First-principles data

HgSbP (P3m1) / r2SCAN+rVV10 / phonon entropy Sph(50 K) 27.9 J/(mol K) / phonon entropy Sph(100 K) 60.6 J/(mol K) / phonon entropy Sph(200 K) 104.7 J/(mol K) / phonon entropy Sph(298 K) 132.9 J/(mol K) / phonon entropy Sph(600 K) 183.9 J/(mol K) / phonon entropy Sph(1000 K) 222.0 J/(mol K)
CaLaAsTe (R3m) / r2SCAN+rVV10 / phonon entropy Sph(50 K) 20.0 J/(mol K) / phonon entropy Sph(100 K) 60.8 J/(mol K) / phonon entropy Sph(200 K) 120.0 J/(mol K) / phonon entropy Sph(298 K) 158.0 J/(mol K) / phonon entropy Sph(600 K) 226.4 J/(mol K) / phonon entropy Sph(1000 K) 277.2 J/(mol K)
La2Zr2O5S2 (I4/mmm) / r2SCAN meta-GGA / phonon entropy Sph(50 K) 18 J/(mol K) / phonon entropy Sph(100 K) 68 J/(mol K) / phonon entropy Sph(200 K) 176 J/(mol K) / phonon entropy Sph(298 K) 262 J/(mol K) / phonon entropy Sph(600 K) 434 J/(mol K) / phonon entropy Sph(1000 K) 571 J/(mol K)
KLaTe2 (R-3m) / r2SCAN+rVV10 / phonon entropy Sph(50 K) 32.8 J/(mol K) / phonon entropy Sph(100 K) 82.4 J/(mol K) / phonon entropy Sph(200 K) 145.2 J/(mol K) / phonon entropy Sph(298 K) 184.0 J/(mol K) / phonon entropy Sph(600 K) 253.2 J/(mol K) / phonon entropy Sph(1000 K) 304.0 J/(mol K)